Calculated properties

hexagonal BHS (P6$_{3}$mc), temperature: 300, grain: 20 by Boltzmann equation in r2SCAN+rVV10 -> Tr(κ$_{L}$)/3 at 300 K from DFT (r2SCAN) and the Boltzmann transport equation 66.97 W m-1 K-1, lattice thermal conductivity along the least conductive direction at 300 K (BTE, r2SCAN) 2.23 W m-1 K-1, max-to-min anisotropy ratio of the phonon thermal conductivity at 300 K from r²SCAN BTE calculations 44.64, mean phonon Γ/ω at 300 K (r2SCAN BTE) 0.77 %, fraction of the phonon thermal conductivity carried by interband tunneling at 300 K (r2SCAN BTE) 0.16 %, mean phonon thermal conductivity κ$_{ph}$ at 300 K and 20 nm grain size calculated using r2SCAN with van der Waals corrections 13.8 W m-1 K-1
Ag2ZnSiTe4 (I-4), temperature: 300 by Boltzmann equation in r2SCAN+rVV10 -> Tr(κ$_{L}$)/3 at 300 K from DFT (r2SCAN) and the Boltzmann transport equation 1.00 W m-1 K-1, lattice thermal conductivity along the least conductive direction at 300 K (BTE, r2SCAN) 0.95 W m-1 K-1, max-to-min anisotropy ratio of the phonon thermal conductivity at 300 K from r²SCAN BTE calculations 1.09, mean phonon Γ/ω at 300 K (r2SCAN BTE) 3.87 %, fraction of the phonon thermal conductivity carried by interband tunneling at 300 K (r2SCAN BTE) 9.17 %
monoclinic Ga$_{2}$Te$_{5}$ (C2/m), temperature: 300 by Boltzmann equation in r2SCAN+rVV10 -> Tr(κ$_{L}$)/3 at 300 K from DFT (r2SCAN) and the Boltzmann transport equation 2.84 W m-1 K-1, lattice thermal conductivity along the least conductive direction at 300 K (BTE, r2SCAN) 0.81 W m-1 K-1, max-to-min anisotropy ratio of the phonon thermal conductivity at 300 K from r²SCAN BTE calculations 7.59, mean phonon Γ/ω at 300 K (r2SCAN BTE) 2.05 %, fraction of the phonon thermal conductivity carried by interband tunneling at 300 K (r2SCAN BTE) 2.01 %